Compound & Space group & System & Functional & Remark & Result \\
\hline
monoclinic AgAs$_{3}$Ge$_{2}$ & Cc, No. 9 & electron carriers & r2SCAN with spin–orbit coupling & The undoped crystal's own electrons and holes change the coefficient by 10 μV/K or more up to 10²⁰ per cm³ at 300 K, up to 10²⁰ at 600 K and up to 10²⁰ at 900 K, and the second set's often at heavier doping and lower temperature too. Those values, of which some even have their sign reversed, hang on the overlap, and on giving electrons and holes the same relaxation time. r2SCAN can close a real gap. HSE06 gives these bands no gap & highest power factor over relaxation time (300 K) 6.9 ×10¹⁰ W/(m K² s); highest power factor over relaxation time (600 K) 21 ×10¹⁰ W/(m K² s); highest power factor over relaxation time (900 K) 34 ×10¹⁰ W/(m K² s) \\
orthorhombic AsCu$_{3}$S$_{2}$Se$_{2}$ & Fmm2, No. 42 & hole carriers & r2SCAN with spin–orbit coupling & The undoped crystal's own electrons and holes change the coefficient by 10 μV/K or more up to 10²¹ per cm³ at 300 K, up to 10²¹ at 600 K and up to 10²¹ at 900 K, and the second set's often at heavier doping and lower temperature too. Those values hang on the overlap, and on giving electrons and holes the same relaxation time. r2SCAN can close a real gap & highest power factor over relaxation time (300 K) 7.4 ×10¹⁰ W/(m K² s); highest power factor over relaxation time (600 K) 24 ×10¹⁰ W/(m K² s); highest power factor over relaxation time (900 K) 37 ×10¹⁰ W/(m K² s) \\
rhombohedral InRh$_{3}$Se$_{2}$Sn & R$\bar{3}$m, No. 166 & hole carriers & HSE06 with spin–orbit coupling & - & highest power factor over relaxation time (300 K) 2.8 ×10¹⁰ W/(m K² s); highest power factor over relaxation time (600 K) 9.4 ×10¹⁰ W/(m K² s); highest power factor over relaxation time (900 K) 15 ×10¹⁰ W/(m K² s) \\
rhombohedral Hf$_{7}$O$_{16}$Sr$_{2}$ & R$\bar{3}$, No. 148 & hole carriers & r2SCAN with spin–orbit coupling & - & highest power factor over relaxation time (300 K) 6.6 ×10¹⁰ W/(m K² s); highest power factor over relaxation time (600 K) 13 ×10¹⁰ W/(m K² s); highest power factor over relaxation time (900 K) 16 ×10¹⁰ W/(m K² s) \\
tetragonal Ga$_{4}$Sb$_{2}$SeSn & I$\bar{4}$2m, No. 121 & electron carriers & HSE06 with spin–orbit coupling & - & highest power factor over relaxation time (300 K) 4.3 ×10¹⁰ W/(m K² s); highest power factor over relaxation time (600 K) 16 ×10¹⁰ W/(m K² s); highest power factor over relaxation time (900 K) 35 ×10¹⁰ W/(m K² s) \\
trigonal Au$_{3}$RbSe$_{2}$ & P$\bar{3}$m1, No. 164 & electron carriers & HSE06 with spin–orbit coupling & - & highest power factor over relaxation time (300 K) 7.2 ×10¹⁰ W/(m K² s); highest power factor over relaxation time (600 K) 26 ×10¹⁰ W/(m K² s); highest power factor over relaxation time (900 K) 48 ×10¹⁰ W/(m K² s) \\
rhombohedral HgO$_{2}$Sr & R$\bar{3}$m, No. 166 & hole carriers & HSE06 with spin–orbit coupling & - & highest power factor over relaxation time (300 K) 17 ×10¹⁰ W/(m K² s); highest power factor over relaxation time (600 K) 50 ×10¹⁰ W/(m K² s); highest power factor over relaxation time (900 K) 72 ×10¹⁰ W/(m K² s) \\
Sr4Bi2O & I4/mmm & electrons & r2SCAN with spin–orbit coupling & The undoped crystal's own electrons and holes change the coefficient by 10 μV/K or more up to 10¹⁸ per cm³ at 900 K, and the second set's often at heavier doping and lower temperature too. Those values hang on the gap, and on giving electrons and holes the same relaxation time. r2SCAN usually makes a gap too narrow. HSE06 gives these bands a gap of 0.86 eV & highest power factor over relaxation time (300 K) 3.3 ×10¹⁰ W/(m K² s); highest power factor over relaxation time (600 K) 13 ×10¹⁰ W/(m K² s); highest power factor over relaxation time (900 K) 26 ×10¹⁰ W/(m K² s) \\
trigonal Tm$_{2}$O$_{2}$S (thulium oxysulfide) & P$\bar{3}$m1, No. 164 & hole carriers & r2SCAN with spin–orbit coupling & - & highest power factor over relaxation time (with a coefficient of at least 100 microvolt per K, 300 K) 11 ×10¹⁰ W/(m K² s) \\
α-zinc metaphosphate & - & hole carriers & HSE06 with spin–orbit coupling & - & highest power factor over relaxation time (300 K) 18 ×10¹⁰ W/(m K² s); highest power factor over relaxation time (600 K) 25 ×10¹⁰ W/(m K² s); highest power factor over relaxation time (900 K) 27 ×10¹⁰ W/(m K² s) \\
monoclinic BaO$_{10}$Sc$_{2}$Si$_{3}$ & P2$_{1}$/m, No. 11 & hole carriers & HSE06 with spin–orbit coupling & The holes are so heavy that they may hop rather than move in bands, which the calculation assumes & highest power factor over relaxation time (300 K) 6.9 ×10¹⁰ W/(m K² s); highest power factor over relaxation time (600 K) 8.5 ×10¹⁰ W/(m K² s); highest power factor over relaxation time (900 K) 8.7 ×10¹⁰ W/(m K² s) \\
orthorhombic CaSr$_{3}$Te$_{4}$ & Cmmm, No. 65 & hole carriers & r2SCAN with spin–orbit coupling & - & highest power factor over relaxation time (300 K) 5.3 ×10¹⁰ W/(m K² s); highest power factor over relaxation time (600 K) 14 ×10¹⁰ W/(m K² s); highest power factor over relaxation time (900 K) 25 ×10¹⁰ W/(m K² s) \\
monoclinic As$_{4}$HfNi$_{3}$PdZr$_{2}$ & Pm, No. 6 & hole carriers & r2SCAN with spin–orbit coupling & The undoped crystal's own electrons and holes change the coefficient by 10 μV/K or more up to 10²¹ per cm³ at 300 K, up to 10²¹ at 600 K and up to 10²¹ at 900 K, and the second set's often at heavier doping and lower temperature too. Those values, of which some even have their sign reversed, hang on the overlap, and on giving electrons and holes the same relaxation time. r2SCAN can close a real gap. HSE06 gives these bands no gap & highest power factor over relaxation time (300 K) 0.71 ×10¹⁰ W/(m K² s); highest power factor over relaxation time (600 K) 0.72 ×10¹⁰ W/(m K² s); highest power factor over relaxation time (900 K) 0.14 ×10¹⁰ W/(m K² s) \\
triclinic AgC$_{3}$N$_{2}$H$_{6}$S & P$\bar{1}$, No. 2 & hole carriers & r2SCAN with spin–orbit coupling & - & highest power factor over relaxation time (300 K) 9.0 ×10¹⁰ W/(m K² s); highest power factor over relaxation time (600 K) 16 ×10¹⁰ W/(m K² s); highest power factor over relaxation time (900 K) 20 ×10¹⁰ W/(m K² s) \\
monoclinic Ba$_{2}$Cu$_{5}$S$_{6}$Y & C2/m, No. 12 & electron carriers & r2SCAN with spin–orbit coupling & The undoped crystal's own electrons and holes change the coefficient by 10 μV/K or more up to 10¹⁸ per cm³ at 900 K, and the second set's often at heavier doping and lower temperature too. Those values hang on the gap, and on giving electrons and holes the same relaxation time. r2SCAN usually makes a gap too narrow. HSE06 gives these bands a gap of 1.83 eV & highest power factor over relaxation time (with a coefficient of at least 100 microvolt per K, 600 K) 13 ×10¹⁰ W/(m K² s) \\
orthorhombic Al$_{2}$O$_{6}$Se & Pnnm, No. 58 & hole carriers & HSE06 with spin–orbit coupling & - & highest power factor over relaxation time (300 K) 6.4 ×10¹⁰ W/(m K² s); highest power factor over relaxation time (600 K) 16 ×10¹⁰ W/(m K² s); highest power factor over relaxation time (900 K) 24 ×10¹⁰ W/(m K² s) \\
orthorhombic Ag$_{2}$SSe$_{2}$Sn & Cmc2$_{1}$, No. 36 & electron carriers & r2SCAN with spin–orbit coupling & The undoped crystal's own electrons and holes change the coefficient by 10 μV/K or more up to 10¹⁸ per cm³ at 600 K and up to 10¹⁹ at 900 K, and the second set's often at heavier doping and lower temperature too. Those values hang on the gap, and on giving electrons and holes the same relaxation time. r2SCAN usually makes a gap too narrow. HSE06 gives these bands a gap of 0.80 eV & highest power factor over relaxation time (300 K) 1.0 ×10¹⁰ W/(m K² s); highest power factor over relaxation time (600 K) 2.8 ×10¹⁰ W/(m K² s); highest power factor over relaxation time (900 K) 5.0 ×10¹⁰ W/(m K² s) \\
monoclinic La$_{5}$N$_{6}$Y & C2/m, No. 12 & electron carriers & r2SCAN with spin–orbit coupling & The undoped crystal's own electrons and holes change the coefficient by 10 μV/K or more up to 10¹⁸ per cm³ at 300 K, up to 10¹⁹ at 600 K and up to 10²⁰ at 900 K, and the second set's often at heavier doping and lower temperature too. Those values hang on the gap, and on giving electrons and holes the same relaxation time. r2SCAN usually makes a gap too narrow. HSE06 gives these bands a gap of 0.74 eV & highest power factor over relaxation time (300 K) 9.1 ×10¹⁰ W/(m K² s); highest power factor over relaxation time (600 K) 24 ×10¹⁰ W/(m K² s); highest power factor over relaxation time (900 K) 41 ×10¹⁰ W/(m K² s) \\
tetragonal BiCuOTe (bismuth copper oxytelluride) & P4/nmm, No. 129 & electron carriers & r2SCAN with spin–orbit coupling & The undoped crystal's own electrons and holes change the coefficient by 10 μV/K or more up to 10²⁰ per cm³ at 300 K, up to 10²⁰ at 600 K and up to 10²¹ at 900 K, and the second set's often at heavier doping and lower temperature too. Those values, of which some even have their sign reversed, hang on the overlap, and on giving electrons and holes the same relaxation time. r2SCAN can close a real gap. HSE06 gives these bands a gap of 0.20 eV & highest power factor over relaxation time (300 K) 12 ×10¹⁰ W/(m K² s); highest power factor over relaxation time (600 K) 36 ×10¹⁰ W/(m K² s); highest power factor over relaxation time (900 K) 52 ×10¹⁰ W/(m K² s) \\
ZrMo2O8 & P-3m1 & electrons & HSE06 with spin–orbit coupling & - & highest power factor over relaxation time (300 K) 14 ×10¹⁰ W/(m K² s); highest power factor over relaxation time (600 K) 34 ×10¹⁰ W/(m K² s); highest power factor over relaxation time (900 K) 51 ×10¹⁰ W/(m K² s) \\
monoclinic NaSbS2 & C2/c & electrons & r2SCAN with spin–orbit coupling & - & highest power factor over relaxation time (300 K) 22 ×10¹⁰ W/(m K² s); highest power factor over relaxation time (600 K) 58 ×10¹⁰ W/(m K² s); highest power factor over relaxation time (900 K) 92 ×10¹⁰ W/(m K² s) \\
orthorhombic BiCa$_{3}$Sb & Pmmn, No. 59 & electron carriers & r2SCAN with spin–orbit coupling & The undoped crystal's own electrons and holes change the coefficient by 10 μV/K or more up to 10¹⁸ per cm³ at 600 K and up to 10¹⁹ at 900 K, and the second set's often at heavier doping and lower temperature too. Those values hang on the gap, and on giving electrons and holes the same relaxation time. r2SCAN usually makes a gap too narrow & highest power factor over relaxation time (300 K) 17 ×10¹⁰ W/(m K² s); highest power factor over relaxation time (600 K) 34 ×10¹⁰ W/(m K² s); highest power factor over relaxation time (900 K) 48 ×10¹⁰ W/(m K² s) \\
orthorhombic P$_{3}$Tc & Pnma, No. 62 & hole carriers & HSE06 with spin–orbit coupling & - & highest power factor over relaxation time (300 K) 6.9 ×10¹⁰ W/(m K² s); highest power factor over relaxation time (600 K) 21 ×10¹⁰ W/(m K² s); highest power factor over relaxation time (900 K) 36 ×10¹⁰ W/(m K² s) \\
orthorhombic ZnP$_{2}$ (zinc diphosphide) & Pna2$_{1}$, No. 33 & electron carriers & HSE06 with spin–orbit coupling & - & highest power factor over relaxation time (300 K) 9.8 ×10¹⁰ W/(m K² s); highest power factor over relaxation time (600 K) 27 ×10¹⁰ W/(m K² s); highest power factor over relaxation time (900 K) 44 ×10¹⁰ W/(m K² s) \\